formula	symmetry	case	functional	remark	result
C16H19ClO2S	P-1, #2	-	r2SCAN+rVV10	-	hole mass (at 7° from c) 6.6 m_e; hole mass (at 10° from the normal to the ac plane) 13 m_e; hole mass (at 5° from the normal to the bc plane) 28 m_e
TiMoAuAl	Pmmm	-	r2SCAN	-	electrons per atom (filled shells, Al 3p) 2.4; band centre from the Fermi level (filled shells, Al 3p) -3.39 eV
hexagonal Laves phase Mn2Co3Ge	P63/mmc	-1% biaxial strain in the (11-20) plane	HSE06	-	computed band gap 0.00 eV
ordered Cd0.5Zn0.5S0.75Se0.25	P3m1, #156	-	PET-OMat-S (machine-learned potential)	without LO-TO splitting	highest zone-center phonon 317 cm⁻¹
Pb2HfZrO6	R-3	-	HSE06+BSE	-	median energy of the optical transitions 6.095 eV
BiMg6ScO9	P21/m, #11	-	r2SCAN+U	-	formation energy -2.86 eV per atom
RhSCl	R-3m, #166	-	a photovoltaic cell's simulation (drift-diffusion, with HSE06's gap and AMSET on r2SCAN's bands)	-	cell efficiency under the laser at 405 nm 36.6 %; fill factor under the laser at 405 nm 86 %; short-circuit current per watt under the laser at 405 nm 327 mA/W; open-circuit voltage under the laser at 405 nm 1.30 V
Cs2LiMoCl6	R-3m, #166	-	r2SCAN+U+rVV10 shifted to the HSE06 gap	-	refractive index at 589 nm (across c) 1.87; refractive index at 589 nm (along c) 1.88